1. tetragonal CaMgAgGaSe4 (space group I-4): DFT (LDA) conventional cell volume (Z = 2) 424.3 Å³, volume per atom 26.52 Å³
2. Li4Sr3Sb4 (space group Immm): r²SCAN+rVV10 conventional cell volume 567.8 Å³, number of atoms in the cell 22, volume per atom 25.81 Å³
3. cubic K2NbRuO6 (space group Fm-3m): DFT-PBEsol conventional cell volume (40 atoms) 480.2 Å³
4. orthorhombic Hf3Sn (space group Cmcm): DFT-PBEsol conventional cell volume (Z = 4) 334.0 Å³
5. orthorhombic AuInTe2 (space group Pna2_1): r²SCAN+rVV10 conventional cell volume 523.5 Å³, number of atoms in the cell 16
6. triclinic PbSn2ZnSe2S2 (space group P1): PET-OMat-S (machine-learned potential) conventional cell volume 222.2 Å³, number of atoms in the cell 8
7. Mg2RuPdZn (space group Imm2): DFT-r2SCAN conventional cell volume 167.5 Å³, number of atoms in the cell 10, volume per atom 16.75 Å³
8. cubic perovskite CsCaF3 (space group Pm-3m): DFT-r2SCAN conventional cell volume (5 atoms) 92.15 Å³
9. cubic KFeO3 (space group Pm-3m): DFT-r2SCAN conventional cell volume 55.23 Å³, number of formula units Z 1, volume per atom 11.05 Å³
10. rhombohedral MgBe2Zn2Te5 (space group R3m): PBEsol+D3(BJ) conventional cell volume (hexagonal axes) 767.7 Å³, number of formula units Z 3, volume per atom 25.59 Å³
11. NiTaP2 (space group P63/mmc): vdW-DF2 conventional cell volume (Z = 2) 123.4 Å³, volume per atom 15.42 Å³
12. monoclinic Zn2Sn2As3N (space group C2): DFT-HSE06 conventional cell volume (Z = 2) 348.2 Å³, volume per atom 21.76 Å³